Computed values

We ran r2SCAN meta-GGA on monoclinic Sr2InTeO6 (P21/c, #14) and found that its volume-normalized absorption cross section of a small nanosphere in water (400–700 nm) is 8.0 μm²/μm³ and its volume-normalized absorption cross section of a small nanosphere in water (700–1350 nm) is 13 μm²/μm³. We ran r2SCAN meta-GGA on tetragonal LaZnSn2 (P4/nmm, #129) and found that its modulus of rigidity is 31.9 GPa, its Young's modulus is 80.9 GPa, its Poisson's ratio ν is 0.27, its volumetric mass density is 7.05 g/cc, its inverse volume compressibility is 57.6 GPa and its universal anisotropy index A^U is 0.69.